DFT results

1. CdCu2S8Sn3 (R-3m), spin-unpolarized: r²SCAN ΔHf -0.53 eV/atom